Calculated properties

formula & symmetry & functional & result \\
\hline
Ge1 O6 Si1 Sn1 & P2, no. 3 & SevenNet-l3i5 (machine-learned potential) & unit-cell volume (Z = 1) 158.6 Å³; volume per atom 17.62 Å³ \\
H1 Se2 Y1 & Pmn2$_{1}$, no. 31 & r2SCAN+rVV10 & unit-cell volume (Z = 2) 193.0 Å³ \\
Cu4 Mg1 P2 & P4$_{2}$/mnm, no. 136 & r2SCAN & unit-cell volume 189.5 Å³; number of formula units Z 2; volume per atom 13.54 Å³ \\
NiAs-type PtSb & - & PBE & unit-cell volume (4 atoms) 85.63 Å³; volume per atom 21.41 Å³ \\
C2 Cs1 K1 Pd1 & P3m1, no. 156 & PBEsol & unit-cell volume 131.3 Å³; number of atoms in the cell 5; volume per atom 26.27 Å³ \\
CsRb2Ir3S6 & Cm & PBEsol & unit-cell volume (24 atoms) 505.3 Å³ \\
Al3 Ga2 Ta6 Zn1 & C2, no. 5 & SevenNet-0 (machine-learned potential) & unit-cell volume 399.0 Å³; number of formula units Z 2; volume per atom 16.62 Å³ \\
SrCoRhAs2 & I-4m2 & r2SCAN & unit-cell volume 193.8 Å³; number of formula units Z 2 \\
Al1 In1 Se3 & P6$_{3}$/mmc, no. 194 & PET-OMAD-S (machine-learned potential) & unit-cell volume 240.1 Å³; number of formula units Z 2 \\
Al2 Fe1 Te4 & I-4, no. 82 & r2SCAN & unit-cell volume (14 atoms) 437.9 Å³ \\
ScZr2Ru2Cu & P-3m1 & PBE & unit-cell volume 103.7 Å³; number of formula units Z 1 \\
S1 V1 & Cmcm, no. 63 & r2SCAN & unit-cell volume (Z = 4) 125.8 Å³ \\